Q: What does r2SCAN give for TcTiSi (space group #62)?
A: The net moment per formula unit is 0.00 μB.

Q: What does r2SCAN give for Ba2Sc2O5 (space group Pbam)?
A: The magnetic moment per formula unit is 0.00 μB.

Task: estimate the r2SCAN result for MgPdAg (space group P63/mmc).
Answer: total magnetic moment 0.00 μB per formula unit

Q: What does r2SCAN give for IrS2 (space group Pnma)?
A: The magnetic moment is 0.00 μB per formula unit.

Task: estimate the LDA result for double perovskite WCoBa2O6 (remark: in its own antiferromagnetic order).
Answer: net moment 0.00 μB/formula unit

Q: What does PBE give for UBeN2 (space group #122)?
A: The net moment is 2.0 μB/formula unit.

Q: What does r2SCAN give for Pt2CoMo (space group #12) (remark: the magnetic order is undecided)?
A: The magnetic moment is 2.03 μB/formula unit.

Q: What does LDA give for ReRu (space group Pm-3m)?
A: The magnetic moment is 0.00 μB per formula unit.

Q: What does r2SCAN+rVV10 give for NbOCl3 (niobium oxide trichloride) (space group #113)?
A: The magnetic moment per formula unit is 0.00 μB.

Task: estimate the r2SCAN result for Zn4KSb3O12 (space group #146).
Answer: magnetic moment per formula unit 0.00 μB

Q: What does r2SCAN+rVV10 give for Tl4SnSBr4 (space group Pm)?
A: The net magnetic moment per f.u. is 0.00 Bohr magnetons.

Q: What does r2SCAN give for RuMgSi (space group #189)?
A: The net magnetic moment per f.u. is 0.00 Bohr magnetons.

Task: estimate the r2SCAN+rVV10 result for KMnF4 (potassium tetrafluoromanganate(III)) (space group #14).
Answer: total magnetic moment 4.00 μB per formula unit

Task: estimate the PBE result for Co3LuB2 (space group #191).
Answer: magnetic moment 0.00 μB per formula unit

Task: estimate the PBEsol result for AlRh2Mg (space group #225).
Answer: magnetic moment per formula unit 0.00 μB

Q: What does HSE06 give for PrSeF (space group P4/nmm) (remark: other calculations of this phase find no net moment)?
A: The magnetic moment per formula unit is 2.00 μB.

Task: estimate the r2SCAN+U result for MoCrNa2O4 (space group #166).
Answer: total magnetic moment 0.00 μB per formula unit

Task: estimate the r2SCAN+U result for RbIn2NpI6 (space group R3).
Answer: total magnetic moment 4.0 μB per formula unit

Task: estimate the r2SCAN+U result for elpasolite VKCs2F6 (remark: the magnetic order is undecided).
Answer: net moment 2.0 μB/formula unit

Task: estimate the r2SCAN+U result for Nd2MgNiO6 (space group P21/c) (remark: 4f moments left out).
Answer: total spin moment 0.00 μB/formula unit

Q: What does r2SCAN give for BiPb2AuBa (space group #107)?
A: The magnetic moment per formula unit is 0.00 μB.

Q: What does vdW-DF2 give for perovskite OsNaO3 (remark: in its own antiferromagnetic order)?
A: The magnetic moment is 0.00 μB/formula unit.

Q: What does r2SCAN+rVV10 give for KCu3Te2 (space group C2/m)?
A: The total spin moment is 0.00 μB per formula unit.

Task: estimate the r2SCAN result for Co2AgZn9 (space group P4/mmm).
Answer: net magnetic moment 0.00 μB/formula unit